| Crystal | Space group | Method | Theoretical band gap [eV] | experiment |
|---|---|---|---|---|
| HfZrInAl | P4mm | DFT-PBEsol | 0.00 | - |
| CuFSeSn | P4/nmm | DFT-HSE06 | 1.26 | - |
| InGaO3 | R3c | an optimally tuned hybrid with spin-orbit coupling | 3.94 | InGaO3 (β-Ga2O3 type, C2/m): band gap 3.3 eV (approximate) |
| Co4Nb2O9 | P-3c1 | r2SCAN0 | 4.64 | - |
| Ge3La4 | I-43d | DFT-HSE06 | 0.00 | - |
| AlOsRe | I4mm | DFT-r2SCAN | 0.00 | - |
| HO2Sm | P21/m | DFT-PBEsol | 0.00 | - |
| OF2 | Aea2 | PBE0 | 7.14 | - |